DFT results

Ac1 Cs1 I6 K2 (space group R3) / r²SCAN+rVV10 / mean Bader charge (Cs): 0.84 e / mean Bader charge (K): 0.83 e / mean Bader charge (Ac): 2.07 e / mean Bader charge (I): -0.76 e
Mo1 V9 (space group C2/m) / r²SCAN / mean Bader charge (V): 0.13 e / mean Bader charge (Mo): -1.13 e
Fe1 Mn1 Ta1 Ti1 (space group P4mm) / r²SCAN / mean Bader charge (Ti): 1.27 e / mean Bader charge (Ta): 0.75 e / mean Bader charge (Mn): -0.92 e / mean Bader charge (Fe): -1.10 e
In3 Ti4 Zn2 (space group C2/m) / r²SCAN / mean Bader charge (Ti): 0.89 e / mean Bader charge (Zn): -0.73 e / mean Bader charge (In): -0.70 e
Na2 Pb1 Se1 Te1 (space group Cmcm) / r²SCAN+rVV10 / mean Bader charge (Na): 0.83 e / mean Bader charge (Pb): 0.84 e / mean Bader charge (Te): -1.35 e / mean Bader charge (Se): -1.15 e
VNi5Zn4 (space group P4/mmm) / r²SCAN / mean Bader charge (V): 0.90 e / mean Bader charge (Ni): -0.35 e / mean Bader charge (Zn): 0.22 e
Cr1 I1 Te2 (space group C2/m) / r²SCAN+rVV10 / mean Bader charge (Cr): 1.03 e / mean Bader charge (Te): -0.28 e / mean Bader charge (I): -0.47 e
At2 Cd1 (space group R-3m) / r²SCAN+rVV10 / mean Bader charge (Cd): 0.78 e / mean Bader charge (At): -0.39 e